DFT results

GGA-PBE gives TaSbO5 in Pm a unit cell volume (7 atoms) of 100.2 Å³.
r²SCAN predicts that Ag5SrTi3 in #139 has a unit cell volume (Z = 4) of 733.3 Å³.
r²SCAN predicts that MnPt5Sn in #123 has a unit cell volume of 117.9 Å³ and a number of formula units Z of 1.
SevenNet-l3i5 (machine-learned potential) gives Cu4Si2Zr3 in #189 a unit cell volume of 140.8 Å³, a number of formula units Z of 1 and a volume per atom of 15.64 Å³.
r2SCAN+D3(BJ) predicts that Ag2CuAsSe4 in I-4 has a unit cell volume of 381.8 Å³ and a number of atoms in the cell of 16.
SCAN+rVV10 gives MgHg2Zn2S5 in Imm2 a unit cell volume of 443.6 Å³ and a number of formula units Z of 2.
GGA-PBEsol predicts that Cd2Fe3Tl in #123 has a unit cell volume of 95.78 Å³ and a number of atoms in the cell of 6.
GGA-PBE predicts that CoOSSr in #47 has a unit cell volume (4 atoms) of 73.78 Å³ and a volume per atom of 18.44 Å³.